Simulation summary

Within r2SCAN meta-GGA, Pd4GaSi (space group Pnma) is found to have a unit-cell volume of 349.7 Å³ and a number of formula units Z of 4.
Zr2VCN2 (space group P-3m1) was studied in revTPSS (remark: doubtful), where its conventional cell volume equals 66.99 Å³, its number of formula units Z equals 1 and its volume per atom equals 11.17 Å³.
Within r2SCAN meta-GGA, SrB2SiS6 (space group P1) is found to have a volume of the unit cell (Z = 1) of 186.6 Å³ and a volume per atom of 18.66 Å³.
ScGeO2(BO3) (space group Pnnm, no. 58) was studied in r2SCAN meta-GGA, where its unit cell volume equals 375.7 Å³ and its number of formula units Z equals 4.
Within DFT (PBEsol), intermetallic Mn3Zn (space group I4/mmm, no. 139) is found to have a unit cell volume (Z = 2) of 94.50 Å³ and a volume per atom of 11.81 Å³.
Within r2SCAN meta-GGA, half-Heusler HfCoSb is found to have a unit cell volume of 219.1 Å³ and a number of formula units Z of 4.
Al3N2P (space group P3m1) was studied in DFT-LDA, where its cell volume equals 154.9 Å³ and its number of atoms in the cell equals 12.
W2Mo2Te5Se3 (space group Pm) was studied in optB88-vdW, where its volume of the conventional unit cell (12 atoms) equals 303.0 Å³ and its volume per atom equals 25.25 Å³.
Within HSE06+D3(BJ), SiSb (space group R3m, no. 160) is found to have a conventional cell volume (hexagonal axes, 12 atoms) of 313.0 Å³.
SbGaN2 (space group P-4m2, no. 115) was studied in SevenNet-l3i5 (machine-learned potential), where its unit cell volume equals 58.95 Å³ and its number of formula units Z equals 1.
intermetallic V4W3Ru (space group Pmmm, no. 47) was studied in r2SCAN meta-GGA, where its unit cell volume (Z = 1) equals 113.1 Å³ and its volume per atom equals 14.14 Å³.
niobium disilicide (space group Cmcm, no. 63) was studied in DFT (PBEsol), where its volume of the conventional unit cell (Z = 4) equals 177.1 Å³ and its volume per atom equals 14.76 Å³.
indium(III) oxide (space group C2/m, no. 12) was studied in DFT (PBEsol), where its unit cell volume (20 atoms) equals 263.8 Å³.
Within r2SCAN meta-GGA, Lu4SiSe3 (space group I4/mmm, no. 139) is found to have a cell volume of 361.4 Å³, a number of atoms in the cell of 16 and a volume per atom of 22.59 Å³.
Within r²SCAN+D3(BJ), Sn2CGe (space group P3m1, no. 156) is found to have a unit-cell volume (4 atoms) of 87.05 Å³.
CsBeCl3 (space group Pnma) was studied in r²SCAN+rVV10, where its unit cell volume (Z = 4) equals 543.0 Å³.
Within HSE06 hybrid DFT, the rubidium aluminum fluoride RbAl2F7 (space group P4/mmm, no. 123) is found to have a unit cell volume of 131.8 Å³ and a number of atoms in the cell of 10.
hafnium silicate (space group P2, no. 3) was studied in SevenNet-0 (machine-learned potential), where its cell volume equals 290.0 Å³ and its number of formula units Z equals 3.
Within BEEF-vdW, Hf2SnS4TeSe (space group Cm, no. 8) is found to have a unit-cell volume of 494.0 Å³ and a number of formula units Z of 2.
the chromium nickel thallium selenide CrNi3Tl2Se4 (space group P-4m2, no. 115) was studied in rev-vdW-DF2, where its unit cell volume (10 atoms) equals 204.9 Å³ and its volume per atom equals 20.49 Å³.
TiNb3PS5 (space group P21, no. 4) was studied in r2SCAN meta-GGA, where its conventional cell volume equals 360.4 Å³ and its number of atoms in the cell equals 20.
Within vdW-DF-cx, Ga3P2N (space group Cmc21, no. 36) is found to have a volume of the conventional unit cell of 414.6 Å³ and a number of atoms in the cell of 24.
Pb4SnSe2Te3 (space group I4mm, no. 107) was studied in DFT (PBEsol), where its unit cell volume (Z = 2) equals 620.1 Å³ and its volume per atom equals 31.00 Å³.
Within r2SCAN meta-GGA, intermetallic Nb5AuBeAl (space group Fmmm, no. 69) is found to have a cell volume (Z = 8) of 1063 Å³ and a volume per atom of 16.61 Å³.